DFT (r2SCAN) gives tetragonal CdHg2MgTe4 (I-42m) a Kurtz–Perry effective second-harmonic generation coefficient dKP of 121 pm/V, a maximum SHG coefficient d for parallel pump and harmonic polarizations of 165 pm/V and a Miller coefficient of 0.243 pm/V.
DFT (r2SCAN) predicts that monoclinic Ni4TiZr2As4 (Pm) has a compression modulus of 145 GPa.
r2SCAN+rVV10 gives orthorhombic PtS2 (Pbca) a Pt 5d electron count per atom (filled states) of 8.6, a barycentre of the filled part of the Pt 5d band referenced to the valence band edge Ev of -3.39 eV, a S 3p electron count per atom (filled states) of 4.2 and a barycentre of the filled part of the S 3p band referenced to the valence band edge Ev of -4.98 eV.
DFT (r2SCAN) predicts that orthorhombic ZnIrRuY2 (Imm2) has a wavelength of the reflectance dip of 490 nm and a dip reflectivity R_dip of 44 %.
GAM gives tetragonal InAu2Mg7 (I4/mmm) a near-Fermi-level density of states (DOS, window half-width ≈ 0.4 eV) of 0.366 states/eV per atom.
BEEF-vdW gives monoclinic OsCs2O2Cl4 (C2/m) a volume of 29.6 Å3/atom.
r2SCAN with HSE06 band edges gives H_i in monoclinic Ag3RbS2 (C2/m) (in the growth that favours it most) (remark: further charges may be stable) a midgap formation energy of 1.04 eV.
DFT (r2SCAN) predicts that cubic MgCu6O8 (Fm-3m) has a mean onsite force constant of the copper atoms of 291 N/m, a mean onsite force constant of the magnesium atoms of 110 N/m and a mean onsite force constant of the oxygen atoms of 211 N/m.